Computed values

## Cs4OsO6 (space group R-3c)
r2SCAN shifted to the HSE06 gap results
n_∞: 2.06
ε_inf: 4.25
refractive index at 589 nm: 2.23
zero-frequency electronic birefringence Δn(0): 0.042
birefringence at a wavelength of 589 nm: 0.075
ν_d: 6.6

## amorphous Te46Ge30Sb16As8
r2SCAN with HSE06's shift results
remark: a learned potential made the glass; this method failed a lab check: Tauc gap, between like materials
computed E_Tauc: 0.589 eV

## Cu2ZnGeTe3S (space group Cm), missing Te atom, 2a site (0.61, 0, 0.2), most favorable growth conditions for the defect
r2SCAN+rVV10 with HSE06 band edges results
remark: further charges may be stable
formation energy at the VBM for charge state 0: 1.65 eV

## PbMn2OsO8 (space group Cmmm)
r2SCAN+U results
DOS at the Fermi level (SOC included): 0.16 per eV per atom

## MgSn2S2Se (space group I4/mmm)
PBEsol results
remark: doubtful: two programs disagree under PBEsol
electron effective mass: 0.24 m_0

## C6H3N2SBr (space group P-1)
r2SCAN+rVV10 results
m_e* (12° from [1−1−1]): 4.6 m_0
m_e* (8° from [1−11]): 6.4 m_0
m_e* (18° from [110]): 13 m_0

## RbMgBiCl6 (space group P312)
SCAN results
median ħω of optical transitions: 8.666 eV

## YPO4·2H2O (space group C2/c), n-type conduction
HSE06 + SOC results
S at carrier concentration 1e+18 cm⁻³ and T = 900 K: -573 μV K⁻¹
S at carrier concentration 1e+19 cm⁻³ and T = 900 K: -376 μV K⁻¹
S at carrier concentration 1e+20 cm⁻³ and T = 900 K: -192 μV K⁻¹
S at carrier concentration 1e+21 cm⁻³ and T = 900 K: -72 μV K⁻¹

## Sb4Se3S3 (space group Pmc2_1)
a photovoltaic cell's simulation (drift-diffusion, with HSE06's gap and AMSET on r2SCAN's bands) results
open-circuit voltage under 405 nm laser illumination: 0.98 V

## Zr5C3N2 (space group R-3m)
r2SCAN results
a-axis plasma energy: 6.1 eV
plasma frequency ω_p along c: 4.6 eV

## GaCr2O6 (space group P4_2/mnm)
r2SCAN+U results
average QTAIM charge of Ga: 2.05 e
average QTAIM charge of Cr: 2.15 e
average QTAIM charge of O: -1.06 e

## Cd2SeS (space group P-4m2), temperature: 300
r2SCAN results
largest eigenvalue of κ_lat (r2SCAN, phonon BTE, T = 300 K): 9.03 W/(m K)
isotope-pure κ_ph at T = 300 K, averaged over directions (BTE, r2SCAN): 9.18 W/(m K)
r2SCAN four-phonon scattering fraction for heat-carrying modes at 300 K: 37 %
r2SCAN BTE mean free path Λ_50 at 50% thermal conductivity accumulation at 300 K: 230.0 nm
lattice thermal conductivity κ_a at 300 K from r2SCAN BTE calculations: 9.03 W/(m K)
r2SCAN lattice thermal conductivity κ_L in the b direction at 300 K from the phonon Boltzmann equation: 9.03 W/(m K)

## V4FeRu (space group P4/mmm)
r2SCAN results
ΔH_f: -0.23 eV atom⁻¹

## MnAu2Zn3 (space group Cmmm)
r2SCAN + SOC results
μ_orb of Au (spins ∥ c): 0.022 μB

## caesium hydroxide (space group Pnma)
r2SCAN results
specific heat c_v at 298 K: 0.362 J/(g K)

## CdHg4SeTe4 (space group Imm2), biaxially strained by -3% in the (001) plane
r2SCANh results
strain energy: 8.135 meV atom⁻¹
average in-plane stress (tensile positive): -1.312 GPa